Computed values

Crystal	Symmetry	Functional	Result
Ta4Ga3Al	Pmm2	r2SCAN+SOC	volume of the unit cell 129.9 Å³; number of atoms in the cell 8
Sc2MnGa6	Fm-3m	r2SCAN meta-GGA	unit cell volume (Z = 4) 615.2 Å³; volume per atom 17.09 Å³
Cd3Se2S	Cmc21	DFT (PBEsol)	volume of the unit cell 649.1 Å³; number of formula units Z 4; volume per atom 27.04 Å³
Au4Ga2Ge7	Amm2	r2SCAN meta-GGA	volume of the unit cell 554.8 Å³; number of formula units Z 2
AuZn5	P-62m	r2SCAN meta-GGA	cell volume V 87.05 Å³; number of atoms in the cell 6
zinc titanium nitride (ZnTiN2)	Cm	r2SCAN meta-GGA	conventional cell volume (8 atoms) 84.80 Å³; volume per atom 10.60 Å³
IrAg2Cu2Al5	Cm	r2SCAN meta-GGA	cell volume (20 atoms) 309.6 Å³
ordered Ga0.4Al0.6As	I-4m2	MACE-MPA-0 (machine-learned potential)	cell volume V (20 atoms) 470.4 Å³
Sr4As2Se	I-42d	r2SCAN meta-GGA	unit cell volume 844.2 Å³; number of atoms in the cell 28; volume per atom 30.15 Å³
dilithium cyanamide (Li2CN2)	Pnnm	r2SCAN+rVV10	unit cell volume (10 atoms) 102.3 Å³
Nb2Co2GaBi	I-42d	HSE06 hybrid DFT	volume of the conventional unit cell (Z = 4) 399.2 Å³
Cu2InAlO4	P-3m1	r2SCAN+D3(BJ)	unit cell volume 92.98 Å³; number of formula units Z 1